Calculated properties

1. SrMgSi4 (P6/mmm): PBEsol unit cell volume (6 atoms) 114.4 Å³
2. monoclinic Ge2S3Se (Pm, No. 6): rev-vdW-DF2 unit cell volume 125.1 Å³, number of formula units Z 1
3. tetragonal Ag-Co-Al compound Ag3CoAl4 (P4/mmm, No. 123): MACE-MPA-0 (machine-learned potential) unit cell volume (Z = 1) 121.9 Å³
4. Hf4S5Se2Te (Cm): PBE unit cell volume 602.6 Å³, number of formula units Z 2, volume per atom 25.11 Å³
5. PtB2O4 (C2/c): PBEsol unit cell volume 250.1 Å³, number of atoms in the cell 28
6. Fe3Mn (P2/m): PBEsol unit cell volume 43.49 Å³, number of formula units Z 1, volume per atom 10.87 Å³
7. 2H-WSe2 (P63/mmc): r²SCAN+rVV10 unit cell volume (6 atoms) 124.6 Å³, volume per atom 20.77 Å³
8. orthorhombic Sr-Ca-Au-Pb compound Sr4Ca2Au2Pb (Immm, No. 71): r2SCAN unit cell volume (Z = 4) 1255 Å³
9. monoclinic calcium magnesium rhodium oxide (CaMgRh2O5) (C2/m, No. 12): r2SCAN unit cell volume (36 atoms) 415.8 Å³
10. monoclinic beryllium aluminum oxide (Be6Al2O9) (Cm, No. 8): r²SCAN+U unit cell volume (34 atoms) 276.8 Å³
11. hexagonal Sr-Pd-In compound SrPd2In (P63/mmc, No. 194): SevenNet-l3i5 (machine-learned potential) unit cell volume 193.6 Å³, number of formula units Z 2
12. monoclinic BVO (C2, No. 5): r2SCAN unit cell volume (12 atoms) 185.4 Å³, volume per atom 15.45 Å³
13. orthorhombic NdTa2O6F (Imma, No. 74): r²SCAN+rVV10 unit cell volume 567.6 Å³, number of atoms in the cell 40, volume per atom 14.19 Å³
14. Y3ScPt4 (P4/mmm): r2SCAN unit cell volume 162.0 Å³, number of atoms in the cell 8
15. hexagonal zirconium mononitride (P63/mmc, No. 194): PET-MAD-S 1.6 (machine-learned potential) unit cell volume 50.27 Å³, number of atoms in the cell 4, volume per atom 12.57 Å³
16. Ba4CaCu2O6(CO3) (Amm2): r²SCAN+U unit cell volume (34 atoms) 545.0 Å³